Computed values

Task: estimate the r2SCAN result for Zn2PN3 [Cmc21] (-1% biaxial strain in the (010) plane).
Answer: distance from nitrogen to the furthest atom in its first coordination sphere 1.711 Å and (010) out-of-plane strain 0.758 %